First-principles data

When Ge on P's site in BaP10 [Cmc21] (site 4a at 0 0.41 0.22, in the growth that favours it most) is calculated with r2SCAN with HSE06 band edges, the formation energy for E$_F$ in the middle of the band gap is 0.82 eV.
When Ho$_{\mathrm{Cd}}$ in Cd4 Se3 Te1 [#160] (site 3a at 0 0 0.49, in the growth that favours it most) is calculated with r2SCAN+rVV10 with HSE06 band edges, the formation energy for E$_F$ in the middle of the band gap is 0.63 eV.
We ran r2SCAN+rVV10 with HSE06 band edges on Cr$_{\mathrm{Sb}}$ in trigonal SbI$_3$ (in equilibrium with the phases into which the crystal would decompose) and found that its formation energy for E$_F$ in the middle of the band gap is 0.22 eV.
We ran r2SCAN with HSE06 band edges on V$_{\mathrm{Ta}}$ in wolframite-type ScTaO$_4$ [#13] (in the growth that favours it most) (remark: further charges may be stable) and found that its formation energy for E$_F$ in the middle of the band gap is 5.43 eV.
When Cu vacancy in AgCu2PS4 [Pmn21] (in the growth that favours it most) is calculated with r2SCAN with HSE06 band edges, the formation energy for E$_F$ in the middle of the band gap is -0.70 eV.
When H$_{\mathrm{i}}$ in Ca1 P2 Sr1 [#189] (in the growth that favours it most) is calculated with r2SCAN+rVV10 with HSE06 band edges, the formation energy for E$_F$ in the middle of the band gap is 0.63 eV.
We ran r2SCAN with HSE06 band edges on V$_{\mathrm{S}}$ in Ga4 S7 Sn1 [#7] (site 2a at 0.36 0.42 0.69, in the growth that favours it most) and found that its formation energy for E$_F$ in the middle of the band gap is 1.11 eV.
When V$_{\mathrm{O}}$ in Li1 Mo1 O4 Rb1 [#9] (site 4a at 0.12 0.06 0.78, in the growth that favours it most) is calculated with r2SCAN with HSE06 band edges, the formation energy for E$_F$ in the middle of the band gap is 1.87 eV.